orthorhombic Ga4 Nb1 Zr1 [Cmcm] by r²SCAN → net moment m per formula unit 0.00 μB
monoclinic Co1 F5 Zn1 [C2/c] by r2SCAN+U → total magnetic moment per formula unit 0.00 μB
rhombohedral Bi1 O3 Ru1 [R3m] by PBEsol → magnetic moment 0.39 μB/formula unit
CaZnSn2 [Cmcm] by r²SCAN → total magnetic moment 0.00 μB/formula unit